Calculated properties

At the r2SCAN+rVV10 level, Ba<sub>2</sub>AcAg<sub>5</sub>Se<sub>6</sub> in C2/m shows a formation energy per atom of -1.21 eV/atom. According to rev-vdW-DF2, Hf2SiPTe2 in P-4m2, No. 115 has an average DOS within approximately ±0.2 eV of the Fermi level of 0.220 states/eV per atom, a Hill-averaged shear modulus G<sub>H</sub> of 37.41 GPa, a VRH Young's modulus of 90.98 GPa, a single-crystal elastic constant C11 of 168.8 GPa, a single-crystal elastic constant C12 of 31.94 GPa and a single-crystal elastic constant C13 of 26.25 GPa. At the DFT (r2SCAN) level, VFeNiIr in Pmmm shows a distance between the nearest iron and nickel atoms of 2.58 Å and a distance between the nearest vanadium and iridium atoms of 2.58 Å. At the DFT (r2SCAN) level, Mg<sub>5</sub>P<sub>8</sub> in C2/m shows a modulus of elasticity in shear of 48.5 GPa, a Young's modulus of 117 GPa, a Poisson's ratio ν of 0.21, a D<sub>calc</sub> of 2.57 g cm⁻³, a bulk modulus under hydrostatic loading of 66.9 GPa and a universal anisotropy of 0.05. According to r2SCAN+U, Mn2GaCrO6 in P1 has a V<sub>zz</sub>(Ga) of 2.90 ×10²¹ V/m², an EFG asymmetry (Ga) of 0.71, a size of the Ga NMR quadrupolar coupling C<sub>Q</sub> of 12.0 MHz, a highest nuclear quadrupole resonance frequency of gallium of 6.47 MHz, a V<sub>zz</sub>(Cr) of 1.04 ×10²¹ V/m² and an EFG asymmetry (Cr) of 0.96. At the r2SCAN+rVV10 and r2SCAN level, BaHgS2 in Pmc21 (remark: signs depend on the cell's orientation) shows a piezoelectric modulus d<sub>15</sub> of 26.7 pC/N, a piezoelectric modulus d<sub>24</sub> of 2.3 pC/N, a piezoelectric modulus d<sub>31</sub> of 6.4 pC/N, a piezoelectric modulus d<sub>32</sub> of -4.0 pC/N and a piezoelectric modulus d<sub>33</sub> of 2.0 pC/N. At the PBEsol+DMFT level, a vanadium substitutional on cadmium in hawleyite (CdS) (1 in 16) shows a largest persistent d-electron local moment in the paramagnet of 2.858 μ_B and a maximum instantaneous local moment of a d shell of 2.983 μ_B. According to DFT (r2SCAN), Ti4Ge3Si in P21/m (at 600 K) (remark: metallic, and in good metals electrons carry most of the heat; by r2SCAN, their part is 24 W/(m K) at 300 K; the lattice part leaves out scattering by electrons, so may be too high) has a κ<sub>L</sub> of 6.9 W/m-K, a κ<sub>L</sub> (isotopically pure) of 7.0 W/m-K, a κ<sub>ph</sub> with boundary scattering for 100 nm grains of 5.1 W/m-K, a lattice component of thermal diffusivity of 2.7 mm²/s, a C<sub>V</sub> of 2.58 MJ/(m³ K) and a heat-capacity-weighted anharmonic phonon linewidth as a percentage of frequency of 1.3.